Computed values

Fe-substituted PtSn (5 of 10 Pt sites) | r2SCAN (remark: it fails the test of stability) | relative formation volume -4.14 % | energy of formation ΔEf -0.284 eV/atom | formation energy relative to competing phases 0.10 eV/atom
tantalum vanadium oxide TaVO₅ (P2₁/c, no. 14) | r2SCAN | isochoric heat capacity CV at T = 50 K 23.8 J/(mol K) | isochoric heat capacity CV at T = 100 K 59.5 J/(mol K) | isochoric heat capacity CV at T = 200 K 105.7 J/(mol K) | isochoric heat capacity CV at T = 298 K 129.5 J/(mol K) | isochoric heat capacity CV at T = 600 K 158.2 J/(mol K) | isochoric heat capacity CV at T = 1000 K 168.0 J/(mol K)
Ca2NiRhGe2 (P-4m2) | r2SCAN | E above hull 52 meV per atom | cohesive energy of the solid 4.33 eV atom⁻¹ | DOS at the Fermi level 0.57 per eV per atom | bare electronic specific heat coefficient γ 8.10 mJ/(mol K²) | mass density 5.44 g cm⁻³
Mn-Zn compound Mn₂Zn₁₁ (I4̄3m, no. 217) | r2SCAN | E above hull 5 meV per atom | cohesive energy of the solid 1.80 eV atom⁻¹ | DOS at the Fermi level 0.22 per eV per atom | bare electronic specific heat coefficient γ 6.9 mJ/(mol K²) | mass density 7.44 g cm⁻³
Ba2Au6ZnGa (R-3m) | r2SCAN | E above hull 51 meV per atom | cohesive energy of the solid 3.47 eV atom⁻¹ | DOS at the Fermi level 0.38 per eV per atom | bare electronic specific heat coefficient γ 8.9 mJ/(mol K²) | mass density 10.85 g cm⁻³ | formation energy with SOC -0.567 eV atom⁻¹
Ag-Cu-Al compound Ag₂Cu₃Al, slab model of the (001) surface, roughly 13 angstroms thick, using the ordered phase's crystallographic axes, outermost silver atoms replaced by cobalt | PBEsol+DMFT | linear specific heat coefficient γ 46.746 mJ/(mol K²)
VTi₄S₆Se₄ (P3m1, no. 156), keeping the VSn₄S₆Se₄ lattice | PBEsol+DMFT | linear specific heat coefficient γ 87.87 mJ/(mol K²)
AlSb (F-43m) | r2SCAN+rVV10 | lattice vibrational entropy at 50 K 8.8 J/(mol K) | lattice vibrational entropy at 100 K 23.2 J/(mol K) | lattice vibrational entropy at 200 K 47.2 J/(mol K) | lattice vibrational entropy at 298 K 64.4 J/(mol K) | lattice vibrational entropy at 600 K 97.6 J/(mol K) | lattice vibrational entropy at 1000 K 122.6 J/(mol K) [experiment: standard entropy = 15.36 cal/(mol K) (298 K)]
cotunnite-type SrH₂ (Pnma, no. 62) | r2SCAN+rVV10, harmonic | ratio of upper to lower edge energy of the lowest-energy phonon gap with the r2SCAN meta-GGA (taken as 1 if gapless) 3.21 | E_ZPE (r2SCAN) 108.7 meV per atom | r2SCAN vibrational entropy at 298 K 46.8 J/(mol K) [experiment: standard entropy = 11.9 cal/(mol K) (298.15 K)]
Hf-Mn-Ru compound Hf₃MnRu₄ (P4/mmm, no. 123) | r2SCAN | E above hull 27 meV per atom | cohesive energy of the solid 6.59 eV atom⁻¹ | DOS at the Fermi level 0.44 per eV per atom | bare electronic specific heat coefficient γ 8.24 mJ/(mol K²) | mass density 12.8 g cm⁻³ | formation energy with SOC -0.659 eV atom⁻¹
Heusler Pd₂TiIn, double counting: fixed, bands: r2scan, kelvin: 600 | r2SCAN+DMFT at 600 K with a fixed double counting | smaller of the magnetic-ion shares of the valence and conduction band edge states in DMFT, taken as 0 when no gap exists or a wide band sets it 0.00 % | electronic heat capacity coefficient by DMFT 9.2 mJ/(mol K²)
strontium molybdenum fluoride SrMoF₅ (C2/c, no. 15) | r2SCAN+U | lattice vibrational entropy at 50 K 22.4 J/(mol K) | lattice vibrational entropy at 100 K 66.5 J/(mol K) | lattice vibrational entropy at 200 K 142.8 J/(mol K) | lattice vibrational entropy at 298 K 200.2 J/(mol K) | lattice vibrational entropy at 600 K 312.9 J/(mol K) | lattice vibrational entropy at 1000 K 399.7 J/(mol K)
Y-Au-Ga compound Y₂Au₃Ga₅ (P4̄m2, no. 115) | r2SCAN | E above hull 0.0 meV per atom | cohesive energy of the solid 3.93 eV atom⁻¹ | DOS at the Fermi level 0.34 per eV per atom | bare electronic specific heat coefficient γ 7.9 mJ/(mol K²) | mass density 9.62 g cm⁻³ | formation energy with SOC -0.680 eV atom⁻¹
cobalt niobium sulfide CoNb₂S₆ (P1̄, no. 2) | r2SCAN+rVV10 | E above hull 76 meV per atom | cohesive energy of the solid 5.03 eV atom⁻¹ | DOS at the Fermi level 0.13 per eV per atom | bare electronic specific heat coefficient γ 2.70 mJ/(mol K²) | mass density 4.24 g cm⁻³
Mg-Au-Zn compound MgAu₂Zn₄ (P4₂/mnm, no. 136) | r2SCAN | E above hull 24 meV per atom | cohesive energy of the solid 2.32 eV atom⁻¹ | DOS at the Fermi level 0.22 per eV per atom | bare electronic specific heat coefficient γ 3.71 mJ/(mol K²) | mass density 9.68 g cm⁻³ | formation energy with SOC -0.272 eV atom⁻¹
Na-Pd-Cd compound Na₃Pd₃Cd₂ (P6̄2m, no. 189) | r2SCAN | E above hull 19 meV per atom | cohesive energy of the solid 2.47 eV atom⁻¹ | DOS at the Fermi level 0.25 per eV per atom | bare electronic specific heat coefficient γ 4.64 mJ/(mol K²) | mass density 6.53 g cm⁻³